Computed values

crystal  space group  system  method  remark  result
SnTe3O8  Ia-3  N on O's site, site 16c at 0.17 0.17 0.17, in the growth that favours it most  r2SCAN with HSE06 band edges  -  defect formation energy ΔHD,q (q = +3, EF = EV) -1.13 eV; defect formation energy ΔHD,q (q = +2, EF = EV) 0.40 eV; defect formation energy ΔHD,q (q = 0, EF = EV) 3.78 eV; defect formation energy ΔHD,q (q = -1, EF = EV) 5.30 eV
elpasolite Cs2NaScF6  Fm-3m  interstitial F, in the growth that favours it most  r2SCAN with HSE06 band edges  -  defect formation energy ΔHD,q (q = +1, EF = EV) 0.75 eV; defect formation energy ΔHD,q (q = 0, EF = EV) 2.06 eV; defect formation energy ΔHD,q (q = -1, EF = EV) 5.04 eV
wurtzite CdSe  P63mc, no. 186  F(Se) center, in the growth that favours it most  r2SCAN+rVV10 with HSE06 band edges  -  defect formation energy ΔHD,q (q = +1, EF = EV) -0.12 eV; defect formation energy ΔHD,q (q = 0, EF = EV) 1.44 eV; defect formation energy ΔHD,q (q = -1, EF = EV) 3.12 eV
HgCdO2  C2/m, no. 12  N(O) center, in equilibrium with the phases into which the crystal would decompose  r2SCAN with HSE06 band edges  The perfect crystal gains by a distortion that a defect or a carrier set off in another calculation, so it is probably unstable at 0 K, and these numbers are for the undistorted form  defect formation energy ΔHD,q (q = 0, EF = EV) 4.30 eV; defect formation energy ΔHD,q (q = -1, EF = EV) 5.92 eV
Li7NbO6  R3, no. 146  Cl(O) center, site 9b at 0.05 0.35 0.93, in the growth that favours it most  r2SCAN with HSE06 band edges  further charges may be stable; The perfect crystal gains by a distortion that a defect or a carrier set off in another calculation, so it is probably unstable at 0 K, and these numbers are for the undistorted form  defect formation energy ΔHD,q (q = 0, EF = EV) 2.49 eV; defect formation energy ΔHD,q (q = -1, EF = EV) 8.54 eV
Ca5Al2P6  Pbam, no. 55  S(P) center, site 4h at 0.16 0.1 0.5, in the growth that favours it most  r2SCAN with HSE06 band edges  -  defect formation energy ΔHD,q (q = +1, EF = EV) 0.44 eV; defect formation energy ΔHD,q (q = -1, EF = EV) 2.18 eV
La3ZnAlS7  P63, no. 173  Cr(Zn) center, in the growth that favours it most  r2SCAN with HSE06 band edges  further charges may be stable  defect formation energy ΔHD,q (q = +2, EF = EV) -1.57 eV; defect formation energy ΔHD,q (q = +1, EF = EV) -1.58 eV; defect formation energy ΔHD,q (q = 0, EF = EV) 0.59 eV; defect formation energy ΔHD,q (q = -1, EF = EV) 2.73 eV; defect formation energy ΔHD,q (q = -2, EF = EV) 5.77 eV
InAsS4  I-4, no. 82  Mo(As) center, in the growth that favours it most  r2SCAN+rVV10 with HSE06 band edges  -  defect formation energy ΔHD,q (q = +1, EF = EV) 0.28 eV; defect formation energy ΔHD,q (q = 0, EF = EV) 1.69 eV; defect formation energy ΔHD,q (q = -1, EF = EV) 4.13 eV